According to r²SCAN, FeCo₂Si₂ (C2/m, No. 12) has a magnetic moment of 0.80 μB/atom.
At the r²SCAN level, Ta2V3Ga (Cmcm) shows a magnetic moment of 0.00 μB/atom.